- SbGaSe2Te (space group R3m): PBE+D3(BJ) cell volume (hexagonal axes, Z = 3) 375.4 Å³